Calculated properties

| Crystal | Space group | Theory | Result |
|---|---|---|---|
| BaSbBr | Fdd2, no. 43 | PW91 | cell volume V 958.7 Å³; number of atoms in the cell 24; volume per atom 39.95 Å³ |
| AsTeSe₃ | P2₁/m, no. 11 | r2SCAN+rVV10 | volume of the conventional unit cell (Z = 2) 262.6 Å³; volume per atom 26.26 Å³ |
| NbTaO₄ | Cmmm, no. 65 | PBEsol | volume of the unit cell 140.1 Å³; number of formula units Z 2 |
| CuAgZnGeSe4 | C2 | r2SCAN | unit cell volume (Z = 2) 372.7 Å³; volume per atom 23.29 Å³ |
| MgInGaS4 | I-4 | r2SCAN | unit cell volume 330.5 Å³; number of atoms in the cell 14 |
| Tm₃S₄ | Pmmm, no. 47 | r2SCAN+rVV10 | cell volume V 157.3 Å³; number of formula units Z 1 |
| CuZnSTe | R3m | MACE-MPA-0 (machine-learned potential) | volume of the conventional unit cell (hexagonal axes) 277.2 Å³; number of atoms in the cell 12; volume per atom 23.10 Å³ |
| Ga₂MgS₄ | I4̄, no. 82 | r2SCAN | cell volume (Z = 2) 311.4 Å³ |
| ZrHfSb | Pnma, no. 62 | r2SCAN | volume of the conventional unit cell (12 atoms) 267.4 Å³; volume per atom 22.28 Å³ |
| MgSiF₆ | R3̄, no. 148 | HSE06 | cell volume (hexagonal axes) 286.3 Å³; number of atoms in the cell 24 |
| RhNi4Cu4 | I4/mmm | PBEsol | unit cell volume 200.6 Å³; number of atoms in the cell 18 |
| ThK₂F₆ | I4/mmm, no. 139 | PBE0 | unit cell volume 497.5 Å³; number of atoms in the cell 18; volume per atom 27.64 Å³ |
| Zr₃La | P4/mmm, no. 123 | PBEsol | unit cell volume (Z = 1) 98.04 Å³ |
| MgSiTe₅ | I4̄, no. 82 | r2SCAN+rVV10 | unit cell volume 447.4 Å³; number of formula units Z 2; volume per atom 31.96 Å³ |
| AlGa₂MgCa | I4̄m2, no. 119 | PBEsol | cell volume V (10 atoms) 205.6 Å³ |
| SnAlScBeO₆ | Pna2₁, no. 33 | r2SCAN | conventional cell volume 408.8 Å³; number of formula units Z 4; volume per atom 10.22 Å³ |
| ThCs₂Cl₆ | P3̄m1, no. 164 | r2SCAN0 | unit cell volume (9 atoms) 307.8 Å³ |
| PbCdO₂ | P4mm, no. 99 | vdW-DF-C09 | volume of the conventional unit cell (Z = 3) 200.4 Å³; volume per atom 16.70 Å³ |
| Zr2AgIn | Cmmm | revTPSS | unit cell volume 162.9 Å³; number of formula units Z 2 |
| ordered Ga₀.₇₅Al₀.₂₅P | P3m1, no. 156 | r2SCAN | conventional cell volume (8 atoms) 162.5 Å³ |
| WAlC₂ | P6̄m2, no. 187 | PET-OMat-S (machine-learned potential) | volume of the conventional unit cell (4 atoms) 46.92 Å³ |
| LiClO₄ | Pnma, no. 62 | HSE06 | cell volume (24 atoms) 294.5 Å³ |
| GaIrMnCr | F4̄3m, no. 216 | r2SCAN | unit cell volume 220.6 Å³; number of formula units Z 4 |
| Bi₂RhTi₆ | P6̄2m, no. 189 | r2SCAN | unit cell volume 169.9 Å³; number of formula units Z 1 |